Crystal & Space group & Method & Result \\
\hline
AlAs & - & PET-MAD-S 1.6 (machine-learned potential) & unit cell volume 183.4 Å³; number of atoms in the cell 8 \\
BaZnC2O6 & R-3m & PBEsol & unit cell volume (hexagonal axes) 363.6 Å³; number of formula units Z 3 \\
Sn$_3$Al$_3$Cu$_4$ & #156 & r2SCAN & cell volume V 177.7 Å³; number of formula units Z 1 \\
AlInSb$_2$ & #160 & r2SCAN+rVV10 & conventional cell volume (hexagonal axes) 381.7 Å³; number of formula units Z 3 \\
AlGaAu$_2$Y & #129 & PBEsol & volume of the unit cell 191.6 Å³; number of formula units Z 2 \\
Pb$_5$Mg$_2$Se$_2$Te$_5$ & #160 & SevenNet-0 (machine-learned potential) & unit cell volume (hexagonal axes, Z = 3) 1693 Å³ \\
Cd$_4$Sn$_3$S$_3$Se$_4$ & #160 & PET-OMat-S (machine-learned potential) & unit-cell volume (hexagonal axes, Z = 3) 1015 Å³ \\
W$_3$MgO$_9$ & #164 & r2SCAN & unit-cell volume 168.2 Å³; number of formula units Z 1 \\
Y2Rh5B2Sb & P4/mbm & r2SCAN & unit-cell volume 296.8 Å³; number of atoms in the cell 20; volume per atom 14.84 Å³ \\
Co$_4$Ru$_3$Ni & #21 & r2SCAN & conventional cell volume (Z = 2) 192.5 Å³; volume per atom 12.03 Å³ \\
CdLi$_2$Ge & #216 & HSEsol & volume of the unit cell (Z = 4) 259.5 Å³ \\
In$_4$SbN$_3$ & #215 & PBEsol & cell volume (8 atoms) 155.0 Å³; volume per atom 19.38 Å³ \\
Sc3RhIn3Sn2 & P-62m & PBEsol & cell volume V (Z = 1) 191.8 Å³; volume per atom 21.32 Å³ \\
Cu$_2$LaBaO$_4$ & #121 & PBE & conventional cell volume 239.0 Å³; number of atoms in the cell 16; volume per atom 14.94 Å³ \\
ZnCuAgSiTe$_4$ & #82 & SCAN+rVV10 & cell volume 438.7 Å³; number of atoms in the cell 16 \\
Cu$_5$W & #182 & r2SCAN & cell volume V (Z = 2) 148.3 Å³ \\
C$_{13}$H$_{10}$N$_4$Te$_5$ & #5 & r2SCAN+D3(BJ) & cell volume (Z = 2) 941.5 Å³ \\
WZr$_2$C$_2$P & #156 & r2SCAN & unit cell volume (Z = 1) 82.98 Å³ \\
PtSrBaO$_3$ & #12 & HSE06 & cell volume V 391.9 Å³; number of formula units Z 4; volume per atom 16.33 Å³ \\
GaRhFeZr & #216 & r2SCAN & cell volume V (16 atoms) 232.8 Å³ \\
ordered Al$_{0.5}$Ga$_{0.5}$F$_3$ & #148 & MACE-MPA-0 (machine-learned potential) & cell volume V (hexagonal axes) 287.1 Å³; number of atoms in the cell 24; volume per atom 11.96 Å³ \\
SiS2 & Pnnm & PBEsol & cell volume V 99.54 Å³; number of formula units Z 2; volume per atom 16.59 Å³ \\
AlTiSc$_2$O$_6$ & #123 & PBE & unit cell volume (Z = 1) 106.0 Å³ \\
PtAs & #194 & PET-MAD-S 1.6 (machine-learned potential) & unit cell volume 71.00 Å³; number of atoms in the cell 4 \\
AuScBaTe$_3$ & #63 & r2SCAN & cell volume V (24 atoms) 737.1 Å³ \\
cubic AlLaO$_3$ & #221 & r2SCAN+D4 & unit cell volume 53.77 Å³; number of atoms in the cell 5 \\
InGa$_3$Sb$_4$ & #160 & PET-OMat-S (machine-learned potential) & cell volume (hexagonal axes) 759.9 Å³; number of formula units Z 3 \\
Cu$_2$ScGeP & #107 & PBEsol & volume of the conventional unit cell 145.7 Å³; number of atoms in the cell 10 \\
Co$_2$LaBO$_6$ & #155 & PBE & conventional cell volume (hexagonal axes, Z = 3) 317.0 Å³; volume per atom 10.57 Å³ \\
CuTeSeCl & #14 & r2SCAN+rVV10 & volume of the conventional unit cell 399.2 Å³; number of formula units Z 4 \\
cubic perovskite TiCdO$_3$ & #221 & PBEsol & volume of the unit cell 56.57 Å³; number of atoms in the cell 5 \\
Sn$_3$Ga$_8$Te$_{17}$ & #75 & r2SCAN+rVV10 & unit cell volume (Z = 1) 882.0 Å³; volume per atom 31.50 Å³ \\